Computed values

cubic AlSb (aluminium antimonide) (#216) by r2SCAN -> unit cell volume 235.7 Å³, number of formula units Z 4
orthorhombic TaAsSe (#71) by HSE06 -> cell volume V (Z = 4) 223.4 Å³, volume per atom 18.62 Å³
monoclinic SrAg2PdF6 (#14) by r2SCAN -> volume of the unit cell (20 atoms) 308.6 Å³
Cr2CClF (P3m1) by r²SCAN+rVV10 -> unit cell volume 63.00 Å³, number of atoms in the cell 5